{"compound": "Al6 As1 N2 P3", "space_group": "Cm", "method": "PET-OMat-S+D3(BJ) (machine-learned potential)", "volume of the conventional unit cell (Z = 2) [Å³]": 398.6}
{"compound": "Ag1 Al2 Cu1", "space_group": "P4mm", "method": "rev-vdW-DF2", "cell volume V [Å³]": 61.17, "number of atoms in the cell": 4, "volume per atom [Å³]": 15.29}
{"compound": "Ge2 Hf1 O8 Sn1", "space_group": "Cmm2", "method": "DFT-PBEsol", "volume of the conventional unit cell [Å³]": 260.2, "number of atoms in the cell": 24, "volume per atom [Å³]": 10.84}
{"compound": "K1 La1 Mg1 O6 Te1", "space_group": "F-43m", "method": "DFT-r2SCAN", "volume of the unit cell [Å³]": 492.3, "number of formula units Z": 4}
{"compound": "Al6 Ni1 Rh3", "space_group": "Amm2", "method": "DFT-r2SCAN", "volume of the conventional unit cell (Z = 2) [Å³]": 268.8, "volume per atom [Å³]": 13.44}
{"compound": "1T-HfS2", "space_group": "P-3m1", "method": "PBE+D3(BJ)", "volume of the unit cell (3 atoms) [Å³]": 64.54}
{"compound": "Ca2MgPd2", "space_group": "Immm", "method": "r2SCAN+D3(BJ)-ATM", "cell volume [Å³]": 222.8, "number of formula units Z": 2}
{"compound": "As1 Ga1 In3 N3", "space_group": "Pm", "method": "rev-vdW-DF2", "volume of the conventional unit cell [Å³]": 138.2, "number of atoms in the cell": 8}
{"compound": "Ca3Ni4Bi8", "space_group": "Pbam", "method": "DFT-PBE", "unit cell volume [Å³]": 744.9, "number of formula units Z": 2, "volume per atom [Å³]": 24.83}
{"compound": "Pb3 Se2 Te2 Zn1", "space_group": "Pmm2", "method": "r2SCAN+SOC", "unit cell volume (8 atoms) [Å³]": 251.1}
{"compound": "Fr3InBi2", "space_group": "Ibam", "method": "r2SCAN+rVV10", "cell volume [Å³]": 1211, "number of formula units Z": 4}
{"compound": "C1 Si3", "space_group": "C2/m", "method": "DFT-r2SCAN", "unit cell volume [Å³]": 239.2, "number of atoms in the cell": 16}
{"compound": "Al1 Ta5", "space_group": "Cmmm", "method": "DFT-PBEsol", "cell volume (Z = 2) [Å³]": 207.6}
{"compound": "PbSiGe2", "space_group": "R3m", "method": "PET-MAD-S 1.6 (machine-learned potential)", "unit cell volume (hexagonal axes, 12 atoms) [Å³]": 317.3}
{"compound": "spinel Mn2VO4", "method": "DFT-r2SCAN", "volume of the conventional unit cell (56 atoms) [Å³]": 621.6}
{"compound": "C2 Ge2 Ti1 V3", "space_group": "P3m1", "method": "PET-OMat-S (machine-learned potential)", "volume of the unit cell [Å³]": 97.89, "number of atoms in the cell": 8, "volume per atom [Å³]": 12.24}
{"compound": "H6 Pb2 Zn1", "space_group": "P2_1/c", "method": "r2SCAN+rVV10", "volume of the unit cell [Å³]": 261.0, "number of atoms in the cell": 18}
{"compound": "Hf1 S4 Se1", "space_group": "P2/m", "method": "r2SCAN+D3(BJ)", "unit-cell volume (6 atoms) [Å³]": 131.1, "volume per atom [Å³]": 21.84}
{"compound": "Ga1 Sb1", "method": "DFT-PBEsol", "cell volume (8 atoms) [Å³]": 228.4, "volume per atom [Å³]": 28.55}
{"compound": "L12 Pt3Pb", "method": "DFT-PBE", "unit cell volume [Å³]": 71.42, "number of atoms in the cell": 4}
{"compound": "β-MnO2", "space_group": "P4_2/mnm", "method": "r2SCAN+U", "cell volume V (Z = 2) [Å³]": 55.44}
{"compound": "In3O4", "space_group": "Fd-3m", "method": "DFT-r2SCAN", "unit cell volume (Z = 8) [Å³]": 795.1}
{"compound": "CrNb2O6", "space_group": "P42/mnm", "method": "r2SCAN+U", "unit cell volume (18 atoms) [Å³]": 200.9}
{"compound": "Co1 In1", "space_group": "P6/mmm", "method": "DFT-r2SCAN", "volume of the unit cell [Å³]": 106.4, "number of atoms in the cell": 6}
{"compound": "Ca1 In4 Sc2", "space_group": "I4/mmm", "method": "DFT-PBEsol", "unit-cell volume [Å³]": 336.5, "number of formula units Z": 2}
{"compound": "Rb3NaW2O8", "space_group": "P-3m1", "method": "r2SCAN+rVV10", "volume of the conventional unit cell [Å³]": 250.5, "number of formula units Z": 1}
{"compound": "Cl1 La1 Ni1 O6", "space_group": "P312", "method": "DFT-r2SCAN", "remark": "not the ground state", "volume of the unit cell (9 atoms) [Å³]": 107.0}
{"compound": "TaWMoP3", "space_group": "Amm2", "method": "DFT-PBEsol", "unit cell volume (12 atoms) [Å³]": 175.3}
{"compound": "V1 W3", "space_group": "Fm-3m", "method": "WC", "unit cell volume [Å³]": 241.4, "number of formula units Z": 4}
{"compound": "TiHg2", "space_group": "P6/mmm", "method": "r2SCAN+D4", "cell volume V (Z = 1) [Å³]": 59.70}
{"compound": "Ir1 Sr3", "space_group": "P-31m", "method": "r2SCAN+rVV10", "unit cell volume (8 atoms) [Å³]": 337.9}
{"compound": "Sc3 Zr1", "space_group": "P4/mmm", "method": "DFT-PBEsol", "unit cell volume [Å³]": 92.42, "number of atoms in the cell": 4, "volume per atom [Å³]": 23.10}